Computed values

crystal & symmetry & system & theory & remark & result \\
\hline
K2CeYSe4 & P2/m & - & r²SCAN+rVV10 & - & field gradient Vzz (Y) 1.43 ×10²¹ V/m²; field gradient's asymmetry (Y) 0.04 \\
Sc6Sb2AsSe3 & C2/m & - & r2SCAN meta-GGA & - & colour CIELAB (L*) 64; colour CIELAB (a*) 1; colour CIELAB (b*) -2; colour CIELAB (C*) 2 \\
Rb2Ni3S4 & Fmmm & at 300 K & r2SCAN meta-GGA & - & lattice thermal conductivity (a) 4.5 W/(m K); lattice thermal conductivity (b) 4.1 W/(m K); lattice thermal conductivity (c) 0.60 W/(m K) \\
glassy SnAlInOx (Sn:Al:In = 68:18:14) & - & - & r²SCAN+rVV10 & a learned potential made the glass; this method failed its lab check; its conductivities tend to be low & Allen-Feldman thermal conductivity (100 K) 0.417 W/(m K); Allen-Feldman thermal conductivity (150 K) 0.566 W/(m K); Allen-Feldman thermal conductivity (200 K) 0.673 W/(m K); Allen-Feldman thermal conductivity (250 K) 0.750 W/(m K); Allen-Feldman thermal conductivity (400 K) 0.874 W/(m K); Allen-Feldman thermal conductivity (500 K) 0.912 W/(m K) \\
Nb4Cu & Fmmm & - & PET-OMAD-S (machine-learned potential) & - & shear modulus (Hill average) 36.91 GPa; Young's modulus (Hill average) 102.5 GPa; Poisson's ratio (Hill average) 0.388; longitudinal speed of sound in a polycrystal 4.780 km/s; transverse speed of sound in a polycrystal 2.047 km/s; elastic Debye temperature 271.1 K \\
Sc2Fe3Si & P63/mmc & (10-12) surface, ending in Sc over 2 Fe, Sc and Fe & r2SCAN meta-GGA & - & tensile surface stress averaged over directions 1.5 N/m \\
ordered Sn0.5Si0.5Se2 & P-42c & - & HSE06 with spin–orbit coupling & - & undoped Seebeck coefficient (900 K) -605 μV/K \\
MgCoGe2O6 & P-1 & - & r²SCAN+U & - & volume 11.0 Å³/atom \\
BaPd2F11 & I4/mcm & - & r2SCAN meta-GGA & has imaginary modes & most imaginary phonon frequency -57 cm-1 \\
Mn6Ga2C & P4/mmm & - & r2SCAN meta-GGA & - & states at the Fermi level per eV per atom of its element (Mn 3d) 0.56; states at the Fermi level per eV per atom of its element (Ga 4s) 0.033; states at the Fermi level per eV per atom of its element (Ga 4p) 0.22; states at the Fermi level per eV per atom of its element (C 2p) 0.20 \\
V3Zn6Al2Ga & C2/m & at 8 GPa & DFT-LDA & - & density of states within about 0.4 eV of the Fermi level 0.360 states/eV per atom \\
Ta2VMnCo2 & C2/m & - & r2SCAN meta-GGA & doubtful & lowest optical phonon at the zone centre (negative if imaginary) 116.1 cm⁻¹ \\
orthorhombic Ru5Si3(010)/monoclinic YTaO4(001) interface & - & - & r²SCAN+rVV10 with HSE06 band edges & this method failed a lab check: a barrier's change between two metals on one substrate & electron barrier 1.52 eV; hole barrier 4.12 eV \\
MgAg3ZnAl & Cmcm & - & r2SCAN meta-GGA & - & interband ε2 (0.5 eV) 51; interband ε2 (0.75 eV) 15; interband ε2 (1 eV) 10; interband ε2 (1.25 eV) 20; interband ε2 (1.5 eV) 22; interband ε2 (2 eV) 17 \\
C5H5AgClN3O3 & P21212 & N vacancy, site 4c at 0.07 0.65 0.17 & HSE06 hybrid DFT & - & transition level above valence band (+1/0) 0.83 eV; transition level below conduction band (+1/0) 2.89 eV; transition level above valence band (0/-1) 2.67 eV; transition level below conduction band (0/-1) 1.05 eV \\
Sr2Nb2O7 & Ima2 & - & r2SCAN meta-GGA & - & net moment 0.00 μB/atom \\